First-principles data

AgCu₄Ta₃O₁₂ [No. 2] | r2SCAN+U | cell volume V (Z = 2) 434.0 Å³
Pt₃S₂ [No. 155] | MACE-MPA-0 (machine-learned potential) | conventional cell volume (hexagonal axes, Z = 3) 256.4 Å³
Y₄IrSe₃ [No. 65] | r2SCAN | unit cell volume (16 atoms) 392.2 Å³
cubic TiS2 [Fd-3m] | LDA | volume of the conventional unit cell 861.0 Å³ | number of formula units Z 16